First-principles data

- Mn3Pd12Te in P4/mmm: r2SCAN worst-axis ρ_0λ 25.3 ×10⁻¹⁶ Ω m², spin polarization P of the electric current 13 %